{"compound": "BaAg2MnV2O8", "space_group": "P-3", "method": "r2SCAN+rVV10", "remark": "the magnetic order is undecided", "total magnetic moment [μB/formula unit]": 5.00}
{"compound": "BaC4O4", "space_group": "I4/mcm", "method": "HSE06", "total magnetic moment [μB/formula unit]": 0.00}
{"compound": "Sr2CrZn4Ge", "space_group": "Cmcm", "method": "PBE", "remark": "another spin order may be lower", "total magnetic moment [μB/formula unit]": 3.77}
{"compound": "Ba3MgTaNbO9", "space_group": "P3m1", "method": "r2SCAN", "total magnetic moment [μB/formula unit]": 0.00}
{"compound": "KAgVF6", "space_group": "F-43m", "method": "PBE+U", "remark": "another spin order may be lower", "total magnetic moment [μB/formula unit]": 1.00}
{"compound": "TiReS3Se", "space_group": "P3m1", "method": "PBE+D3(BJ)", "total magnetic moment [μB/formula unit]": 0.36}
{"compound": "HgMnO3", "space_group": "R-3c", "method": "r2SCAN+U", "total magnetic moment [μB/formula unit]": 3.0}
{"compound": "tetragonal ZrOS", "method": "HSE06", "total magnetic moment [μB/formula unit]": 0.00}